Computed values

IrZnIn (Pmmm) was studied in DFT-r2SCAN, where its volume equals 19.0 Å³/atom.